Simulation summary

Within PBEsol, C2 Fe1 Sc1 (space group #129) (remark: other calculations of this phase find no net moment) is found to have a magnetic moment of 0.74 μB per formula unit.
Co4 Cu1 In1 Se8 (space group #216) was studied in r2SCAN, where its magnetic moment equals 0.00 μB per formula unit.
Mn1 Ni5 (space group #65) was studied in AM05, where its magnetic moment equals 6.16 μB per formula unit.
Within LDA, Cs2 F6 Ni1 Tl1 (space group #225) (remark: another spin order may be lower) is found to have a magnetic moment of 1.01 μB per formula unit.
Within r2SCAN, N1 O1 Ta1 (space group #12) is found to have a magnetic moment of 0.00 μB per formula unit.
Se4 Te2 Ti1 V2 (space group #187) was studied in LDA (remark: doubtful: the smearing may have much effect on the result; another spin order may be lower), where its magnetic moment equals 1.06 μB per formula unit.
Eu3Sb4S9 (space group Pnma) was studied in r2SCAN, where its magnetic moment equals 20.81 μB per formula unit.
Within r2SCAN, Ga2 N3 Ti5 (space group #166) is found to have a magnetic moment of 0.00 μB per formula unit.